Simulation summary

Calculations on AgC4N3 in P21/m with r2SCAN+D4 yield a theoretical density of 2.68 g/cc and an E_hull (compound itself excluded from the hull) of 521 meV/atom.

Calculations on LiTiTe₂ in No. 164 with PBEsol yield a theoretical density of 5.774 g/cc, a mean nearest-neighbour distance of 2.800 Å, a cell length a of 3.869 Å, a cell length c of 6.879 Å and an avg. NN distance at the Te site (6 neighbors) of 2.819 Å.

Calculations on Ca₄SiSBr₂ in No. 74 with r2SCAN+rVV10 yield a theoretical density of 2.91 g/cc, an E_hull (compound itself excluded from the hull) of 51 meV/atom and a crystal binding energy relative to isolated atoms of 4.11 eV atom⁻¹.

Calculations on MnCrTe₂ in No. 131 with r2SCAN+rVV10 yield a theoretical density of 4.96 g/cc and a crystal binding energy relative to isolated atoms of 3.36 eV atom⁻¹.

Calculations on LiPdTl₂ in No. 225 with r2SCAN yield a theoretical density of 11.15 g/cc, an E_hull (compound itself excluded from the hull) of 14 meV/atom, a crystal binding energy relative to isolated atoms of 2.72 eV atom⁻¹ and an electronic density of states at the Fermi level N(EF) of 0.31 per eV per atom.

Calculations on CsMoCl₄ in No. 127 with r2SCAN+rVV10 yield a theoretical density of 3.51 g/cc and a crystal binding energy relative to isolated atoms of 3.61 eV atom⁻¹.

Calculations on Li₉Mn₂N₂Cl₇ in No. 71 with r2SCAN yield a theoretical density of 2.39 g/cc, an E_hull (compound itself excluded from the hull) of 58 meV/atom and a crystal binding energy relative to isolated atoms of 3.54 eV atom⁻¹.

Calculations on LiNbCo₂H₆ in No. 225 (treated as non-magnetic) with r2SCAN yield a theoretical density of 5.52 g/cc, a crystal binding energy relative to isolated atoms of 3.21 eV atom⁻¹ and an electronic density of states at the Fermi level N(EF) of 0.44 per eV per atom.

With r2SCAN, we obtain for NaPdGeH in No. 129 a theoretical density of 5.30 g/cc, a crystal binding energy relative to isolated atoms of 2.93 eV atom⁻¹ and an electronic density of states at the Fermi level N(EF) of 0.222 per eV per atom.

Calculations on Ba₂ZnUO₆ in No. 225 with r2SCAN yield a theoretical density of 7.56 g/cc, an E_hull (compound itself excluded from the hull) of 5 meV/atom and a crystal binding energy relative to isolated atoms of 5.83 eV atom⁻¹.

Calculations on Y(NH2)3 in R-3 with r2SCAN+D3 yield a theoretical density of 2.19 g/cc.

Calculations on PtBe₄Al in No. 216 with r2SCAN yield a theoretical density of 7.24 g/cc, an E_hull (compound itself excluded from the hull) of 14 meV/atom, a crystal binding energy relative to isolated atoms of 4.55 eV atom⁻¹ and an electronic density of states at the Fermi level N(EF) of 0.17 per eV per atom.